Simulation summary

1. tetragonal YRuRhB2 [I-4m2, #119]: r2SCAN energy above the ground-state hull 39 meV/atom, atomization energy per atom 6.33 eV/atom, electronic DOS g(E_F) 0.13 per eV per atom, γ_bare 1.55 mJ/(mol K²), mass density 7.37 g/cm3
2. cubic Ni4Fe4PdS8 [F-43m, #216]: r2SCAN energy above the ground-state hull 7 meV/atom, atomization energy per atom 4.32 eV/atom, electronic DOS g(E_F) 0.36 per eV per atom, γ_bare 14.6 mJ/(mol K²), mass density 4.99 g/cm3
3. orthorhombic Sr3SnN [Cmmm, #65]: r2SCAN+rVV10 energy above the ground-state hull 14 meV/atom, atomization energy per atom 3.63 eV/atom, electronic DOS g(E_F) 0.08 per eV per atom, γ_bare 0.90 mJ/(mol K²), mass density 4.70 g/cm3, formation enthalpy with spin-orbit coupling -0.814 eV/atom
4. monoclinic BaSr2RuO6 [P2_1/c, #14]: r2SCAN energy above the ground-state hull 97 meV/atom, atomization energy per atom 5.15 eV/atom, electronic DOS g(E_F) 0.37 per eV per atom, γ_bare 8.8 mJ/(mol K²), mass density 5.47 g/cm3
5. Ca2MnRuO6 [P21/c]: r2SCAN+U energy above the ground-state hull 0.0 meV/atom, electronic DOS g(E_F) 0.12 per eV per atom, γ_bare 2.9 mJ/(mol K²), mass density 4.96 g/cm3
6. NbPd6Ag [P4/mmm]: r2SCAN energy above the ground-state hull 0.0 meV/atom, atomization energy per atom 4.54 eV/atom, electronic DOS g(E_F) 0.62 per eV per atom, γ_bare 11.60 mJ/(mol K²), mass density 11.33 g/cm3
7. orthorhombic ZrRhP [Pnma, #62]: r2SCAN energy above the ground-state hull 0.0 meV/atom, atomization energy per atom 6.23 eV/atom, electronic DOS g(E_F) 0.08 per eV per atom, γ_bare 0.54 mJ/(mol K²), mass density 8.15 g/cm3
8. rhombohedral La2Co5Zn12 [R-3m, #166]: r2SCAN energy above the ground-state hull 72 meV/atom, atomization energy per atom 2.76 eV/atom, electronic DOS g(E_F) 0.44 per eV per atom, γ_bare 19.6 mJ/(mol K²), mass density 7.75 g/cm3
9. LaY2Se3 [Immm]: r2SCAN+rVV10 energy above the ground-state hull 18 meV/atom, atomization energy per atom 5.61 eV/atom, electronic DOS g(E_F) 0.52 per eV per atom, γ_bare 7.38 mJ/(mol K²), mass density 6.10 g/cm3
10. tetragonal Sc2Ru5InB2 [P4/mbm, #127]: r2SCAN energy above the ground-state hull 28 meV/atom, atomization energy per atom 5.93 eV/atom, electronic DOS g(E_F) 0.78 per eV per atom, γ_bare 18.4 mJ/(mol K²), mass density 8.80 g/cm3
11. hexagonal Sc3Zn2In3 [P-62m, #189]: r2SCAN energy above the ground-state hull 44 meV/atom, atomization energy per atom 3.23 eV/atom, electronic DOS g(E_F) 0.59 per eV per atom, γ_bare 11.12 mJ/(mol K²), mass density 6.17 g/cm3
12. tetragonal BaPdGe2Si [I4mm, #107]: r2SCAN energy above the ground-state hull 36 meV/atom, atomization energy per atom 4.26 eV/atom, electronic DOS g(E_F) 0.36 per eV per atom, γ_bare 4.30 mJ/(mol K²), mass density 6.58 g/cm3
13. tetragonal Fe2RhPt [I4/mmm, #139]: r2SCAN energy above the ground-state hull 13 meV/atom, atomization energy per atom 5.39 eV/atom, electronic DOS g(E_F) 0.53 per eV per atom, γ_bare 5.00 mJ/(mol K²), mass density 12.57 g/cm3, formation enthalpy with spin-orbit coupling -0.268 eV/atom
14. tetragonal MnIr3Al2 [P4/mmm, #123]: r2SCAN energy above the ground-state hull 15 meV/atom, atomization energy per atom 6.15 eV/atom, electronic DOS g(E_F) 0.21 per eV per atom, γ_bare 3.00 mJ/(mol K²), mass density 13.89 g/cm3, formation enthalpy with spin-orbit coupling -0.827 eV/atom
15. hexagonal TaMoRh6 [P-6m2, #187]: r2SCAN energy above the ground-state hull 7 meV/atom, atomization energy per atom 6.23 eV/atom, electronic DOS g(E_F) 0.60 per eV per atom, γ_bare 11.36 mJ/(mol K²), mass density 13.06 g/cm3, formation enthalpy with spin-orbit coupling -0.448 eV/atom
16. trigonal Y2MgPd3 [P-3m1, #164]: r2SCAN energy above the ground-state hull 31 meV/atom, atomization energy per atom 4.53 eV/atom, electronic DOS g(E_F) 0.48 per eV per atom, γ_bare 6.84 mJ/(mol K²), mass density 7.28 g/cm3
17. Sr6In2P [P21/c]: r2SCAN energy above the ground-state hull 67 meV/atom, atomization energy per atom 2.69 eV/atom, electronic DOS g(E_F) 0.30 per eV per atom, γ_bare 6.39 mJ/(mol K²), mass density 3.59 g/cm3
18. tetragonal SrPtSb [I4_1md, #109]: r2SCAN+rVV10 energy above the ground-state hull 0.0 meV/atom, atomization energy per atom 4.69 eV/atom, electronic DOS g(E_F) 0.35 per eV per atom, γ_bare 2.46 mJ/(mol K²), mass density 8.48 g/cm3, formation enthalpy with spin-orbit coupling -1.036 eV/atom
19. tetragonal La2Ni3PdSn4 [P-4m2, #115]: r2SCAN energy above the ground-state hull 12 meV/atom, atomization energy per atom 4.54 eV/atom, electronic DOS g(E_F) 0.60 per eV per atom, γ_bare 14.1 mJ/(mol K²), mass density 8.23 g/cm3, formation enthalpy with spin-orbit coupling -0.644 eV/atom
20. orthorhombic CeRu2Al10 [Cmcm, #63]: r2SCAN energy above the ground-state hull 0.0 meV/atom, atomization energy per atom 4.60 eV/atom, electronic DOS g(E_F) 0.25 per eV per atom, γ_bare 7.8 mJ/(mol K²), mass density 4.80 g/cm3 [observed: Sommerfeld coefficient 23 mJ/(mol K²) (YbFe2Al10 type, single crystal, low-temperature ordered state, below 27 K transition, relaxation calorimetry)]
21. tetragonal V2Ni9Sb [P4/mmm, #123]: r2SCAN energy above the ground-state hull 49 meV/atom, atomization energy per atom 4.62 eV/atom, electronic DOS g(E_F) 0.82 per eV per atom, γ_bare 23.2 mJ/(mol K²), mass density 9.05 g/cm3, formation enthalpy with spin-orbit coupling -0.142 eV/atom
22. tetragonal Hf2Cu2Al [P4/mbm, #127]: r2SCAN energy above the ground-state hull 22 meV/atom, atomization energy per atom 5.13 eV/atom, electronic DOS g(E_F) 0.49 per eV per atom, γ_bare 5.70 mJ/(mol K²), mass density 10.24 g/cm3, formation enthalpy with spin-orbit coupling -0.315 eV/atom
23. tetragonal MgRuIn4 [I4/mcm, #140]: r2SCAN energy above the ground-state hull 83 meV/atom, atomization energy per atom 3.06 eV/atom, electronic DOS g(E_F) 0.58 per eV per atom, γ_bare 8.22 mJ/(mol K²), mass density 7.46 g/cm3
24. Sc8Pd2Pt [C2/m]: r2SCAN energy above the ground-state hull 27 meV/atom, atomization energy per atom 4.81 eV/atom, electronic DOS g(E_F) 0.70 per eV per atom, γ_bare 18.1 mJ/(mol K²), mass density 5.52 g/cm3, formation enthalpy with spin-orbit coupling -0.619 eV/atom
25. hexagonal YbPdPb [P-62m, #189]: r2SCAN energy above the ground-state hull 0.0 meV/atom, atomization energy per atom 3.72 eV/atom, electronic DOS g(E_F) 1.00 per eV per atom, γ_bare 7.08 mJ/(mol K²), mass density 11.88 g/cm3, formation enthalpy with spin-orbit coupling -0.753 eV/atom
26. monoclinic La8IrAg2 [C2/m, #12]: r2SCAN energy above the ground-state hull 44 meV/atom, atomization energy per atom 4.29 eV/atom, electronic DOS g(E_F) 1.04 per eV per atom, γ_bare 27.0 mJ/(mol K²), mass density 7.21 g/cm3, formation enthalpy with spin-orbit coupling -0.256 eV/atom
27. Y2Pd3ZnSi4 [P-4m2]: r2SCAN energy above the ground-state hull 50 meV/atom, atomization energy per atom 4.90 eV/atom, electronic DOS g(E_F) 0.28 per eV per atom, γ_bare 6.7 mJ/(mol K²), mass density 6.57 g/cm3
28. hexagonal SrRh6Sb4 [P-6m2, #187]: r2SCAN energy above the ground-state hull 0.0 meV/atom, atomization energy per atom 4.66 eV/atom, electronic DOS g(E_F) 0.53 per eV per atom, γ_bare 13.8 mJ/(mol K²), mass density 9.76 g/cm3, formation enthalpy with spin-orbit coupling -0.595 eV/atom
29. Ag2Zn4Al3 [P3m1]: r2SCAN energy above the ground-state hull 94 meV/atom, atomization energy per atom 2.43 eV/atom, electronic DOS g(E_F) 0.28 per eV per atom, γ_bare 6.03 mJ/(mol K²), mass density 6.51 g/cm3
30. ScTi5Ir6 [Immm]: r2SCAN energy above the ground-state hull 29 meV/atom, atomization energy per atom 6.80 eV/atom, electronic DOS g(E_F) 0.86 per eV per atom, γ_bare 24.5 mJ/(mol K²), mass density 13.12 g/cm3, formation enthalpy with spin-orbit coupling -0.949 eV/atom
31. tetragonal FeNi2Pt [P4/mmm, #123]: r2SCAN energy above the ground-state hull 0.0 meV/atom, atomization energy per atom 5.16 eV/atom, electronic DOS g(E_F) 0.55 per eV per atom, γ_bare 5.12 mJ/(mol K²), mass density 12.47 g/cm3, formation enthalpy with spin-orbit coupling -0.238 eV/atom
32. anti-ThCr2Si2-type Ho2BiO2: r2SCAN (remark: 4f levels left out) energy above the ground-state hull 0.0 meV/atom, electronic DOS g(E_F) 0.11 per eV per atom, γ_bare 1.35 mJ/(mol K²), mass density 9.61 g/cm3, formation enthalpy with spin-orbit coupling -2.986 eV/atom